First-principles data

HSE06 + spin-orbit coupling gives the Ge/Si interface (substrate: Si0.5Ge0.5(001)) an electron barrier from the first layer into the second of -0.674 eV, a hole barrier from the first layer into the second of 0.785 eV, a calculated first layer's gap of 0.681 eV and a calculated second layer's gap of 0.793 eV. When the interface of Ge with Si is measured, the valence band offset is 0.17 eV (in size, Ge grown on crystalline Si, Ge likely amorphous, synchrotron photoemission). When the interface of Si with Ge is measured, the conduction band offset is 0.24 eV (in size, 298 K, n-Ge on p-Si heterojunction, capacitance-voltage).
r2SCAN meta-GGA gives TaAuZn2 (#123) (remark: metallic, and in good metals electrons carry most of the heat) a bulk over shear modulus of 2.78, a longitudinal sound speed of 4.12 km/s, a transverse sound speed of 2.03 km/s, a mean sound speed of 2.28 km/s, a Debye temperature of 271 K and a minimum lattice thermal conductivity of 0.73 W/(m K).
r2SCAN+rVV10 gives C18H14BrN3O2S (#2) a volume of 10.7 Å³ per atom.
r2SCAN meta-GGA predicts that the (010) surface of Cs2LiSb (Cmcm) (17.5 Å film) has a surface energy of 0.40 J/m².